compound, space group, system, method, remark, result
intermetallic Sc₅Co₂Sn, I4/mcm, -, DFT-r2SCAN, -, largest local spin moment inside an integration sphere 1.04 μ_B; energy difference E_non-AM − EAM between the most stable non-altermagnetic and altermagnetic orders -18 meV per magnetic atom
BiAlO3, Pcca, at 600 K, DFT-r2SCAN, -, κ-weighted median phonon group velocity for transport along the least conductive direction 1.5 km s⁻¹; median lifetime of heat-carrying phonons along the direction of lowest thermal conductivity 5.6 ps
Cs₃ClBr₂, P-3m1, -, HSE06+BSE, -, binding energy of the first direct exciton 1.075 eV; lowest optically allowed excitonic transition energy 4.460 eV; 589 nm refractive index with excitonic contributions included 1.736
FeSbO2F2, C2/c, at 300 K, r²SCAN+U, -, κL ∥ a (within one 100 nm grain) 5.5 W m⁻¹ K⁻¹; lattice contribution to the thermal conductivity along b within one grain of size 100 nm 3.0 W m⁻¹ K⁻¹; c-axis κph within one 100 nm crystallite 4.7 W m⁻¹ K⁻¹
YMoSe3, Pnma, -, r²SCAN+rVV10, -, mean atomic volume 21.0 A^3/atom
beryllium selenide, P4/nmm, -, DFT-HSE06, -, calculated electronic band gap of a single layer 3.91 eV
Al₃CuScY₂Ge₂, Amm2, -, DFT-r2SCAN, -, elastic constant C11 176 GPa; elastic constant C12 69.1 GPa; elastic constant C13 51.3 GPa; elastic constant C22 132 GPa; elastic constant C23 62.9 GPa; elastic constant C33 159 GPa
amorphous Si86Zr14 oxynitride with 66% N, -, -, r²SCAN+rVV10, a learned potential made the glass, k_min(300 K) in the Cahill-Pohl model 1.4 W m⁻¹ K⁻¹; Cahill–Pohl κ_min(T → ∞) 1.9 W m⁻¹ K⁻¹; longitudinal sound velocity 8.37 km s⁻¹; transverse elastic wave velocity 4.70 km s⁻¹